Calculated properties

With DFT (r2SCAN), we obtain for EuMgH₄ (space group Cmc2₁) a Eu root mean square displacement (1D RMSD) at 0 K of 0.040 Å, a Mg root mean square displacement (1D RMSD) at 0 K of 0.057 Å and a H root mean square displacement (1D RMSD) at 0 K of 0.146 Å. Calculations on Co₂Pt₃Zn (space group P4/mmm) with DFT (r2SCAN) yield a G of 88.3 GPa, an E-modulus of 233 GPa, a Poisson's ratio of 0.32, a D_calc of 15.6 g cm⁻³, a hydrostatic bulk modulus of 217 GPa and a universal anisotropy of 0.91. With r²SCAN+U+rVV10, we obtain for KFe₂Br₈ (space group C2/m) an in-plane electron effective mass of 7.8 m_e, an electron effective mass for density of states calculations of 8.6 m_e, a Nc at 300 K of 6.4e+20 cm^-3, a CB1–CB2 separation within the CBM spin channel of 1.22 eV, a hole effective mass of 2.9 m_e and an effective mass of holes within the layers of 18 m_e. With r²SCAN+rVV10, we obtain for C12H20S6 (space group I41/a) an energy above the convex hull of 104 meV atom⁻¹, an atomisation energy per atom of 4.21 eV per atom and a D_calc of 1.51 g cm⁻³. With r²SCAN+rVV10, we obtain for Y₂HgI₆ (space group P3̄1m) an electron occupation of the 4d subshell per yttrium atom of 1.8, an electron occupation of the 5d subshell per mercury atom of 10, a band center ε_5d − E_VBM of occupied Hg states of -4.58 eV, an electron occupation of the 5p subshell per iodine atom of 5.3 and a band center ε_5p − E_VBM of occupied I states of -2.39 eV. With DFT (r2SCAN), we obtain for CdNb₂O₆ (space group Pbcn) a theoretical smallest valence-to-conduction band separation at the same k-point of 4.12 eV. Calculations on Mg₅S₂Te₃ (space group I4̄m2) with HSE12 yield a theoretical Eg (direct) of 3.424 eV. With r²SCAN+U shifted to the HSE06 gap, we obtain for NaMnBO₃ (space group C2/c) a photon energy at which the direct absorption coefficient reaches 1 μm⁻¹ of 5.46 eV, a theoretical blueshift of the absorption onset from the bandgap of 1.16 eV, a photon energy at which the direct absorption coefficient reaches 10 μm⁻¹ of 6.02 eV, an α_dir(589 nm) of 0.00 per μm and an ideal solar conversion efficiency of a 0.5 micron thick PV cell without phonon-assisted absorption of 0.0 %. With r²SCAN+U and HSE06, we obtain for ZnNiPtO₄ (space group Imma) an optical dielectric constant of 4.96, an ε_ionic of 4.14, a refractive index (RI) of 2.23, a birefringence δ of 0.304, a normal-incidence reflectance below the band gap of 0.145 and an electronic polarizability of 10.4 Å³ per formula unit. With DFT (r2SCAN), we obtain for Cu₆ZnSn (space group Cmcm) a mean atomic volume of 13.3 Å³ per atom. With r²SCAN+U, we obtain for CuMn2(PO4)2 (space group P-1) a spin splitting between the valence band edges of 0.93 eV and a CBM offset between the two spin channels of 2.82 eV. With r²SCAN+rVV10, we obtain for CuGeSe₃ (space group C2/m) a (ρλ)_max (worst transport axis) of 133 ×10⁻¹⁶ Ω m². With r²SCAN+rVV10, we obtain for Rb₂NiPt₂S₄ (space group Fmmm) an electron effective mass m* of 1.50 m_e. With r²SCAN+rVV10, we obtain for F4̄3m zinc selenide (110) covered by Fm3̄m titanium carbide (100) (remark: this method failed a lab check: work of separation) an ideal work of separation of 0.466 J m⁻². Calculations on Ba₂CaGa₃Sn₄ (space group P4̄m2) with DFT (r2SCAN) yield a nearest-neighbour Ga–Sn distance of 2.79 Å, a nearest-neighbour Ca–Sn distance of 3.08 Å and a nearest-neighbour Ba–Ga distance of 3.69 Å. Calculations on CrNi₆Cu (space group P4/mmm) with DFT (r2SCAN) yield a nearest-neighbour Cr–Ni distance of 2.48 Å, a nearest-neighbour Ni–Cu distance of 2.48 Å and a smallest nickel–nickel separation d_min of 2.48 Å. Calculations on a (101)-oriented surface of Nb₅AlSn₂ (space group I4/mcm) (9.2 Å thick) with hybrid DFT (HSE06) (remark: doubtful: it includes the strain energy of another functional's geometry) yield a surface formation energy of 1.96 J m⁻². Calculations on Ba2NiAgAs2 (space group P-6m2) with DFT (PBEsol) yield a theoretical bandgap energy of 0.00 eV. Calculations on the O-terminated diamond(111)–TiRe interface with DFT (r2SCAN) yield an interfacial energy of -6.07 J m⁻². With DFT (r2SCAN), we obtain for Ba2ScAsO6 (space group Fm-3m) a Bader volume averaged over Ba sites of 20.4 Å3, a Bader volume averaged over Sc sites of 8.4 Å3, a Bader volume averaged over As sites of 6.1 Å3 and a Bader volume averaged over O sites of 12.2 Å3. With r²SCAN with HSE06 band edges, we obtain for the diamond(111)–Zr₂Rh interface (remark: this method failed its lab check) an n-type Schottky barrier height of 4.05 eV and a p-type Schottky barrier height of 1.24 eV. Calculations on NbNi₆Ga (space group P4/mmm) with DFT (r2SCAN) yield an optical reflectivity R at 450 nm of 61 %, an optical reflectivity R at 550 nm of 60 %, an optical reflectivity R at 633 nm of 68 % and an optical reflectivity R at 650 nm of 69 %. Calculations on Ba2BeN2 (space group I4/mmm) (+0.75% uniaxial strain along [100]) with DFT (r2SCAN) (remark: doubtful) yield a static k value of 36.1. With r²SCAN+rVV10 shifted to the HSE06 gap, we obtain for C₁₄H₁₇NO₂ (space group P2₁) a long-wavelength limit of the optical refractive index n∞ of 1.71, an optical dielectric constant of 2.92, a refractive index at 589 nm of 1.74, a birefringence in the long-wavelength limit of 0.183, a birefringence at 589 nm of 0.205 and a constringence of 34.